First-principles data

- Fm-3m TaC(100) on C2/m Nb6C5(021): r²SCAN+rVV10 work of separation (WoS) 2.25 J m⁻², shortest distance across the interface 2.16 Å, contact potential 0.171 eV
- Ti4WBi2 (space group No. 140): r²SCAN mean local plus induced spin moment per Ti atom 0.18 Bohr magnetons
- CuMn5Se8 (space group No. 216): r²SCAN ΔH_f -0.7 eV/atom
- K3PmY2Se6 (space group No. 12): HSE (remark: 4f levels left out) computed electronic band gap 2.7 eV
- Na2Ba2UO2S4 (space group No. 2), N_S, site 2i at 0.1 0.2 0.62: r²SCAN with HSE06 band edges (+/0) CTL above the VBM 0.32 eV, (+/0) CTL below the CBM 2.24 eV, (0/−) CTL above the VBM 0.86 eV, (0/−) CTL below the CBM 1.70 eV
- Ba2BiGaO6 (space group Fm-3m): r²SCAN interband part of Im ε(ω) at a photon energy of 3 eV 1.9, interband part of Im ε(ω) at a photon energy of 5 eV 1.5
- NaBaBSe3 (space group No. 12): r²SCAN+rVV10 V_zz(Ba) 2.92 ×10²¹ V/m², (V_xx − V_yy)/V_zz at the Ba site 0.19, unsigned quadrupole coupling constant (QCC) of Ba 16.6 MHz, highest NQR transition frequency for Ba 8.37 MHz, V_zz(B) 2.23 ×10²¹ V/m², (V_xx − V_yy)/V_zz at the B site 0.03
- V7Mn5C4 (space group P4/mmm), double counting: fixed, bands: pbesol, kelvin: 600: PBEsol+DMFT at 600 K with a fixed double counting magnetic-ion contribution to the states at the poorer edge of the DMFT gap (0 if there is no gap or a wide band sets it) 0.00 %
- MgCdZnSe3 (space group No. 186): HSE computed electronic band gap 2.1 eV
- cuprite (Cu2O), H_i–Mg_Cu complex: HSE (remark: the host may rearrange around Mg_Cu–H_i(0); the host may rearrange around Mg_Cu(-1); the host may rearrange around H_i(-1)) complex binding energy (E_F at the CBM, positive means attraction) 1.35 eV
- SmAuGa3 (space group No. 107): r²SCAN atomic volume 20 Å3/atom
- Y4Fe2Ga5 (space group P2/m): r²SCAN (remark: metallic, and in good metals electrons carry most of the heat) Pugh ratio (K/G) 2.23, longitudinal wave speed c_L 4.45 km s⁻¹, transverse acoustic velocity 2.36 km s⁻¹, average sound velocity 2.63 km s⁻¹, Debye temperature T_D 283 K, amorphous limit of the lattice thermal conductivity 0.67 W/(m K)
- Y10FeCd3 (space group No. 194): r²SCAN stiffness matrix element C11 80.7 GPa, stiffness matrix element C12 33.4 GPa, stiffness matrix element C13 33.2 GPa, stiffness matrix element C33 93.3 GPa, stiffness matrix element C44 27.8 GPa
- LuTiNO2 (space group No. 24): MACE-MPA-0+D3(BJ) (machine-learned potential) minimum optical phonon frequency ω_min at the Γ point (imaginary modes negative) -61.92 1/cm
- Cs3PtH5 (space group No. 127), hole transport: r²SCAN + spin-orbit coupling thermopower S with 1e+18 carriers/cm³ at 300 K 458 uV/K, thermopower S with 1e+19 carriers/cm³ at 300 K 264 uV/K, thermopower S with 1e+20 carriers/cm³ at 300 K 100 uV/K, thermopower S with 1e+21 carriers/cm³ at 300 K 27 uV/K
- Cd2Sn2As3Sb (space group C2), neutral Sn-on-Sb antisite, 32-atom cell, from the pure elements: GGA-PBEsol ΔE_f 0.6 eV
- Pd2CoSb (space group Fm-3m): GGA-PBEsol (remark: the magnetic order is undecided) maximum atomic magnetic moment μ_max 1.57 Bohr magnetons, magnetic polarization J 0.31 T, spin polarization ratio at the Fermi energy (absolute value) 57 %, E(lowest non-FM order) − E(FM) 0.0 meV per magnetic atom
- RbGeIO6 (space group No. 149), at 300 K: r²SCAN median MFP of heat-carrying phonons 18 nm, median v_g of heat-carrying phonons 2.7 km s⁻¹, median lifetime of the phonons responsible for heat conduction 6.6 ps
- LaAu3Sn (space group No. 63): r²SCAN atomic volume 23 Å3/atom
- Hf2V3N5 (space group P-6m2): N12-SX computed electronic band gap 0.0 eV
- Mg3Pt2ZnGa3 (space group No. 189): PET-MAD-S 1.6 (machine-learned potential) ΔH_f -0.6 eV/atom
- BaNiAl4 (space group No. 63): r²SCAN stiffness matrix element C44 52.1 GPa, stiffness matrix element C55 64.5 GPa, stiffness matrix element C66 50.4 GPa
- DyBi2O4I (space group No. 123), self-trapped hole (STH): r²SCAN (remark: no self-trapped carrier was found) stabilisation energy of the self-trapped state 0.00 eV
- BaYAuS3 (space group Cmcm): r²SCAN mean atoms-in-molecules (AIM) basin volume for Ba 26.0 Å^3, mean atoms-in-molecules (AIM) basin volume for Y 14.4 Å^3, mean atoms-in-molecules (AIM) basin volume for Au 22.1 Å^3, mean atoms-in-molecules (AIM) basin volume for S 27.7 Å^3
- cubic YOF (space group F-43m), (110) surface, ending in half a plane of YOF over YOF: r²SCAN filled surface-state level above E_v 0.74 eV, unoccupied surface-state position below the conduction band edge 0.96 eV, direction-averaged surface stress (tensile positive) 1.7 N/m
- Tl3ReClF6 (space group P4/mbm): r²SCAN mean atoms-in-molecules (AIM) basin volume for Tl 29.6 Å^3, mean atoms-in-molecules (AIM) basin volume for Re 11.5 Å^3, mean atoms-in-molecules (AIM) basin volume for Cl 28.9 Å^3, mean atoms-in-molecules (AIM) basin volume for F 15.1 Å^3
- Tl5Ca3Br12 (space group No. 189): r²SCAN+rVV10 computed band gap with SOC 0.00 eV
- Cu6SnO8 (space group No. 225): r²SCAN+U maximum sphere-projected spin moment 0.62 Bohr magnetons, energy change from the most favourable altermagnetic order to the most favourable competing order -8.2 meV per magnetic atom
- SrSO4 (space group No. 14): r²SCAN E_hull 0.0 meV per atom, E_coh 5.11 eV/atom, crystallographic density D_x 3.82 g/cm^3 [measured: SrSO4 (phase not stated): density = 3.96 g/cm³ (orthorhombic)]
- Ga7AlTe2Se6 (space group P3m1), +2% uniaxial strain along [1-100]: GGA-PBEsol CBM effective mass 0.10 mₑ
- orthorhombic Rb2PtS2(011) with a fluorite-type PtIn2(110) overlayer: r²SCAN+rVV10 with HSE06 band edges (remark: this method failed a lab check: a barrier's change between two metals on one substrate) E_c − E_F at the interface 1.55 eV, E_F − E_v at the interface 0.861 eV
- LuCoNiAs2 (space group No. 129): PBEsol+DMFT largest screened d-shell local moment in the paramagnetic phase 0.109 Bohr magnetons, max. instantaneous d moment 1.343 Bohr magnetons, quasiparticle mass renormalization 1.236